| formula | symmetry | theory | result |
|---|---|---|---|
| Tl2CuHgCl6 | C2/m, No. 12 | r²SCAN+U+rVV10 | occupied Hg 5d band center relative to the valence band maximum -5.95 eV; Cl 3p orbital occupancy per atom 5.5; occupied Cl 3p band center relative to the valence band maximum -2.06 eV |
| Rb3TlS3 | C2/m | r²SCAN+rVV10 | occupied S 3p band center relative to the valence band maximum -0.77 eV |
| GdHBrCl | P-3m1, No. 164 | r²SCAN+rVV10 | occupied Br 4p band center relative to the valence band maximum -1.81 eV; Cl 3p orbital occupancy per atom 5.4; occupied Cl 3p band center relative to the valence band maximum -2.57 eV |
| KTl3Br4 | Cmmm, No. 65 | r²SCAN+rVV10 | occupied Br 4p band center relative to the valence band maximum -2.10 eV |
| KHgPuSe3 | Cmcm, No. 63 | r²SCAN+rVV10 | occupied Pu 5f band center relative to the valence band maximum -0.78 eV; Se 4p orbital occupancy per atom 4.7; occupied Se 4p band center relative to the valence band maximum -2.64 eV |
| K2Cr2NpS6 | C2/m, No. 12 | r²SCAN | occupied Np 5f band center relative to the valence band maximum -0.54 eV; S 3p orbital occupancy per atom 4.7; occupied S 3p band center relative to the valence band maximum -2.50 eV |
| Ba3Bi6MgSe13 | P21/m, No. 11 | r²SCAN+rVV10 | occupied Se 4p band center relative to the valence band maximum -2.15 eV |
| BaCa2GeBr8 | P2/m, No. 10 | r²SCAN+rVV10 | occupied Br 4p band center relative to the valence band maximum -1.81 eV |
| Sr3LaBi3 | P213, No. 198 | r²SCAN+rVV10 | occupied Bi 6p band center relative to the valence band maximum -1.55 eV |
| K3Sc2UTe6 | C2/m | r²SCAN+rVV10 | occupied U 5f band center relative to the valence band maximum -0.14 eV; Te 5s orbital occupancy per atom 1.7; occupied Te 5s band center relative to the valence band maximum -11.24 eV; Te 5p orbital occupancy per atom 4.8; occupied Te 5p band center relative to the valence band maximum -2.84 eV |
| RbNaHfTe3 | C2/c | r²SCAN+rVV10 | occupied Te 5p band center relative to the valence band maximum -1.95 eV |
| Lu2CCl2 | R-3m, No. 166 | r²SCAN+rVV10 | occupied Cl 3p band center relative to the valence band maximum -4.11 eV |
| alpha-AgSbS2 | C2/c, No. 15 | r²SCAN | occupied S 3p band center relative to the valence band maximum -2.86 eV |
| TlCoInCl6 | C2 | r²SCAN+U+rVV10 | occupied In 5s band center relative to the valence band maximum -6.72 eV; In 5p orbital occupancy per atom 1.4; Cl 3p orbital occupancy per atom 5.5; occupied Cl 3p band center relative to the valence band maximum -2.15 eV |
| Rb3KNp2Se6 | C2/m | r²SCAN+rVV10 | occupied Np 5f band center relative to the valence band maximum -0.83 eV; Se 4p orbital occupancy per atom 4.7; occupied Se 4p band center relative to the valence band maximum -1.50 eV |
| Cs2NaTlBi2 | Ibam, No. 72 | r²SCAN+rVV10 | occupied Bi 6s band center relative to the valence band maximum -10.14 eV; Bi 6p orbital occupancy per atom 4.1; occupied Bi 6p band center relative to the valence band maximum -1.25 eV |
| SrLaAgTeS2 | Cmcm, No. 63 | r²SCAN+rVV10 | occupied Te 5s band center relative to the valence band maximum -10.72 eV; Te 5p orbital occupancy per atom 4.9; occupied Te 5p band center relative to the valence band maximum -2.09 eV; S 3p orbital occupancy per atom 5.0; occupied S 3p band center relative to the valence band maximum -2.49 eV |
| PbAc2Br2 | R-3m | r²SCAN+rVV10 | occupied Ac 5f band center relative to the valence band maximum -2.62 eV; Br 4p orbital occupancy per atom 5.3; occupied Br 4p band center relative to the valence band maximum -4.51 eV |
| LaAgTe2 | P21/c, No. 14 | r²SCAN+rVV10 | occupied Te 5s band center relative to the valence band maximum -10.53 eV; Te 5p orbital occupancy per atom 4.6; occupied Te 5p band center relative to the valence band maximum -2.03 eV |
| K2PbHgBr6 | R3 | r²SCAN+rVV10 | occupied Hg 5d band center relative to the valence band maximum -5.93 eV; Br 4p orbital occupancy per atom 5.6; occupied Br 4p band center relative to the valence band maximum -1.74 eV |
| KTlAgI3 | P21/m | r²SCAN+rVV10 | occupied Ag 4d band center relative to the valence band maximum -2.89 eV; I 5p orbital occupancy per atom 5.5; occupied I 5p band center relative to the valence band maximum -1.27 eV |
| Sr3GeTe4 | Pmn21, No. 31 | r²SCAN+rVV10 | occupied Te 5p band center relative to the valence band maximum -1.44 eV |
| Tl2TmYS4 | P2/m | r²SCAN+rVV10 | occupied S 3p band center relative to the valence band maximum -2.65 eV |
| Na2EuMgSb2 | Pmc21, No. 26 | r²SCAN+rVV10 | occupied Sb 5p band center relative to the valence band maximum -2.47 eV |
| In2SeS | P3m1, No. 156 | r²SCAN+rVV10 | occupied S 3p band center relative to the valence band maximum -3.05 eV |
| Bi6MnSe10 | R-3m | r²SCAN+rVV10 | occupied Se 4p band center relative to the valence band maximum -2.57 eV |
| CsTlHg2Se4 | I222 | r²SCAN+rVV10 | occupied Hg 5d band center relative to the valence band maximum -6.36 eV; Se 4p orbital occupancy per atom 4.7; occupied Se 4p band center relative to the valence band maximum -1.36 eV |
| C8H2Br4S2 | C2/c, No. 15 | r²SCAN+rVV10 | occupied Br 4p band center relative to the valence band maximum -3.19 eV |
| AgBi5S8 | F-43m, No. 216 | r²SCAN+rVV10 | occupied S 3p band center relative to the valence band maximum -2.29 eV |
| RbLi2AsSe4 | I-42m, No. 121 | r²SCAN+rVV10 | occupied Se 4p band center relative to the valence band maximum -1.59 eV |
| SrCuAlTe3 | P21/m | r²SCAN+rVV10 | occupied Te 5p band center relative to the valence band maximum -3.05 eV |
| LiTl2AgTe2 | Ibam | r²SCAN+rVV10 | occupied Te 5s band center relative to the valence band maximum -10.73 eV; Te 5p orbital occupancy per atom 4.7; occupied Te 5p band center relative to the valence band maximum -2.03 eV |